Simulation summary

formula & space group & theory & result \\
\hline
AlCd$_3$ScO$_6$ & R3m & DFT (PBEsol) & elastic constant C13 111.4 GPa; elastic constant C33 261.9 GPa; elastic constant C44 15.61 GPa; Poisson's ratio (Hill average) 0.404; longitudinal speed of sound in a polycrystal 5.500 km/s; transverse speed of sound in a polycrystal 2.209 km/s \\
Fe2PtB2 & P4/mbm & DFT (PBEsol) & elastic constant C13 216.7 GPa; elastic constant C33 301.7 GPa; elastic constant C44 147.7 GPa; largest spin moment on one atom 1.893 μB; Poisson's ratio (Hill average) 0.335; longitudinal speed of sound in a polycrystal 5.850 km/s \\